Calculated properties

Calculations on Co2Zn (P21/m) with r2SCAN meta-GGA yield an E$_{hull}$ (compound itself excluded from the hull) of 83 meV/atom and a total DOS at the Fermi energy of 0.65 per eV per atom.
Calculations on Al$_2$Zn$_2$PN$_5$ (Pc, No. 7) with r2SCAN+rVV10 yield an E$_{hull}$ (compound itself excluded from the hull) of -26 meV/atom.
With r2SCAN+rVV10, we obtain for CuAgI$_2$ (I-42d, No. 122) (remark: with spin-orbit coupling) an E$_{hull}$ (compound itself excluded from the hull) of 31 meV/atom.